Simulation summary

DFT-PBEsol gives tulameenite (FePt₂Cu) (remark: not the ground state) a net magnetic moment of 4.08 μB per formula unit. DFT (r2SCAN) predicts that monoclinic ZnIn₂SiN₄ in P2₁ has a net magnetic moment of 0.00 μB per formula unit. DFT (r2SCAN) predicts that monoclinic PrSiS₃ in P2₁/c (remark: 4f moments left out) has a net magnetic moment of 0.00 μB per formula unit. DFT (r2SCAN) predicts that orthorhombic Sc₃Fe in Pnma has a net magnetic moment of 0.00 μB per formula unit. DFT (r2SCAN) gives orthorhombic AuRh(CN)₂ in Cmmm (remark: the magnetic order is undecided) a net magnetic moment of 0.00 μB per formula unit. MS1 gives tetragonal Fe₄PtPd₃ in P4/mmm a net magnetic moment of 13.91 μB per formula unit. DFT (r2SCAN) predicts that tetragonal NaCeO₂ in I4₁/amd has a net magnetic moment of 0.00 μB per formula unit. DFT (r2SCAN) predicts that tetragonal ScAu₂ in I4/mmm has a net magnetic moment of 0.00 μB per formula unit. DFT (r2SCAN) predicts that cubic Hg₃TeO₆ in Ia3̄ has a net magnetic moment of 0.00 μB per formula unit. r2SCAN+rVV10 gives tetragonal Ba₂Ca₂P₂O in I4/mmm a net magnetic moment of 0.00 μB per formula unit. r2SCAN+rVV10 gives cubic Cs₂SiH₆ in Fm3̄m a net magnetic moment of 0.00 μB per formula unit. DFT (r2SCAN) gives tetragonal Sr₂NF (strontium nitride fluoride) in I4₁/amd a net magnetic moment of 0.00 μB per formula unit. DFT (r2SCAN) gives tetragonal Cs₂Mg₂RhSb₃O₁₂ in P4̄ a net magnetic moment of 0.00 μB per formula unit. DFT-PBEsol gives monoclinic KEuPSe₄ in P2₁/m (remark: in its own antiferromagnetic order) a net magnetic moment of 0.00 μB per formula unit. r2SCAN+rVV10 predicts that monoclinic K₂LaNpS₄ in P2/m has a net magnetic moment of 0.00 μB per formula unit. r2SCAN+U+rVV10 gives hexagonal RbVMoCl₆ in P6̄c2 (remark: the magnetic order is undecided) a net magnetic moment of 0.00 μB per formula unit. r2SCAN+rVV10 predicts that Na3AuS2 in R-3c has a net magnetic moment of 0.00 μB per formula unit. PBE0 predicts that monoclinic GaAl₃N₄ in Pm has a net magnetic moment of 0.00 μB per formula unit. DFT (r2SCAN) gives hexagonal RbHfCl₃ in P6₃/mmc a net magnetic moment of 0.00 μB per formula unit. hybrid DFT (HSE06) gives Lu5TiZn6 in Immm (remark: another spin order may be lower) a net magnetic moment of 2.00 μB per formula unit. r2SCAN+rVV10 predicts that orthorhombic Au₂(O₂)F₆ in Ibam has a net magnetic moment of 0.00 μB per formula unit. DFT (r2SCAN) gives orthorhombic LaMnO(BO₃) in Pnma a net magnetic moment of 0.00 μB per formula unit. r2SCAN+U gives monoclinic CsMo₂O₃(PO₄)₂ in P2₁/c a net magnetic moment of 0.00 μB per formula unit. DFT (r2SCAN) gives cubic Na₂PtH₆ in Fm3̄m a net magnetic moment of 0.00 μB per formula unit. DFT (r2SCAN) predicts that rhombohedral Hf₂BN in R3̄m has a net magnetic moment of 0.00 μB per formula unit. HSEsol predicts that monoclinic LiLaAg₁₅Ga₈Al₇Se₃₂ in P2 has a net magnetic moment of 0.00 μB per formula unit. r2SCAN0 predicts that rhombohedral LaSc₇In₈F₄₈ in R3 has a net magnetic moment of 0.00 μB per formula unit. DFT (LDA) gives SnCrO4 in Cmmm a net magnetic moment of 2.00 μB per formula unit. DFT (r2SCAN) gives orthorhombic WMo in Cmmm a net magnetic moment of 0.00 μB per formula unit. r2SCAN+rVV10 predicts that monoclinic C₁₂H₁₄CoF₂N₂O₈ in C2/m has a net magnetic moment of 3.00 μB per formula unit. DFT (r2SCAN) predicts that ThNiSi in I41md has a net magnetic moment of 0.00 μB per formula unit. DFT (r2SCAN) gives tetragonal Hf₄AlBi₂ in I4/mcm a net magnetic moment of 1.94 μB per formula unit.